[DFT-r2SCAN] Y6Ru5Ga (No. 71): worst-axis ρ0λ = 24.4 ×10⁻¹⁶ Ω m²
[DFT-r2SCAN] Y4RhIn3 (No. 123): worst-axis ρ0λ = 51.4 ×10⁻¹⁶ Ω m²
[DFT-r2SCAN] Ba2ScPt7As3 (I-4m2): worst-axis ρ0λ = 83.5 ×10⁻¹⁶ Ω m²
[r2SCAN+rVV10] CoPt3Te8 (C2/m): worst-axis ρ0λ = 43.6 ×10⁻¹⁶ Ω m²
[DFT-r2SCAN] Zr2AuAl (No. 139): worst-axis ρ0λ = 14.7 ×10⁻¹⁶ Ω m²
[DFT-r2SCAN] Sc8Co2In (No. 12): worst-axis ρ0λ = 82.3 ×10⁻¹⁶ Ω m²
[DFT-r2SCAN] Pd2PtAg9 (P4/mmm): worst-axis ρ0λ = 11.4 ×10⁻¹⁶ Ω m²
[DFT-r2SCAN] Zr2CoPt (No. 38): worst-axis ρ0λ = 25.5 ×10⁻¹⁶ Ω m²
[r2SCAN+rVV10] La2InBi5 (No. 65): worst-axis ρ0λ = 19.5 ×10⁻¹⁶ Ω m²
[DFT-r2SCAN] BaRhSn3 (I4mm): worst-axis ρ0λ = 27.1 ×10⁻¹⁶ Ω m²
[DFT-r2SCAN] Y2Sc4Ge3O2 (No. 139): worst-axis ρ0λ = 92.1 ×10⁻¹⁶ Ω m², degree of spin polarization of the current = 20 %
[DFT-r2SCAN] SrCa2Al9 (No. 166): worst-axis ρ0λ = 16.9 ×10⁻¹⁶ Ω m²